| Formula | Symmetry | Functional | Result |
|---|---|---|---|
| GeTaF7 | P2_1 | r2SCAN+rVV10 | conduction-band effective mass 20° off the bc-plane normal 6.8 m_0; me* along b 8.6 m_0; electron effective mass at 15° from [10−1] 14 m_0 |
| barium samarium platinum oxide (BaSm2PtO5) | P4/mbm | r²SCAN | ab-plane effective electron mass 0.76 m_0; electron m* (∥ c) 1.1 m_0 |
| calcium cobalt manganese oxide (Ca3CoMnO6) | C2/c | r2SCAN+U | effective mass of electrons at an angle of 10° to the crystallographic c axis 3.5 m_0; me* along b 6.0 m_0; conduction-band effective mass 10° off the bc-plane normal 6.4 m_0 |
| lead magnesium neptunium oxide (PbMgNpO6) | P-31c | r²SCAN | ab-plane effective electron mass 3.5 m_0; electron m* (∥ c) 1.8 m_0 |
| calcium tin iodide (Ca2SnI6) | P-31m | r2SCAN+rVV10 | ab-plane effective electron mass 1.3 m_0; electron m* (∥ c) 1.1 m_0 |
| aluminum telluride (AlTe) | R-3m | r2SCAN+rVV10 | ab-plane effective electron mass 0.52 m_0; electron m* (∥ c) 0.30 m_0 |
| V4O3F9 | P1 | r2SCAN+U | electron effective mass at 14° from [110] 6.0 m_0; electron effective mass at 17° from [1−10] 16 m_0; me* (6° from c*) 25 m_0 |
| Ba2AgTeO6 | I4/m | r²SCAN | ab-plane effective electron mass 2.7 m_0; electron m* (∥ c) 6.1 m_0 |
| zirconium oxide (ZrO2) | Pnma | r²SCAN | me* along b 0.91 m_0; electron m* (∥ c) 0.94 m_0; electron effective mass along the a axis 12 m_0 |
| Ni2P3O10 | P21/m | r2SCAN+U | me* along b 2.8 m_0; electron m* at 3° relative to the a axis 19 m_0 |
| cesium rubidium technetium chloride (CsRb2TcCl8) | P2/m | r2SCAN+rVV10 | electron effective mass along the a axis 0.14 m_0 |
| CaPbCdO2Cl2 | Cm | r²SCAN | me* along b 0.67 m_0; electron effective mass along the a axis 0.71 m_0; effective mass of electrons along the ab-plane normal 12 m_0 |
| C13H11ClO3 | P2_1 | r2SCAN+rVV10 | me* along b 1.9 m_0; electron effective mass along the a axis 8.9 m_0 |
| BaCu2SiS4 | I222 | r²SCAN | electron m* (∥ c) 0.34 m_0; electron effective mass along the a axis 0.50 m_0; me* along b 0.65 m_0 |
| LiSiB6 | Cmce | r²SCAN | electron effective mass along the a axis 0.47 m_0; me* along b 0.62 m_0; electron m* (∥ c) 0.77 m_0 |
| ZnNiPtO4 | Imma | r2SCAN+U | electron m* (∥ c) 0.42 m_0; electron effective mass along the a axis 0.45 m_0; me* along b 0.62 m_0 |